DFT results

According to HSEsol, CuGaBr4 in No. 112 has a volume of the conventional unit cell of 348.1 Å³ and a number of atoms in the cell of 12.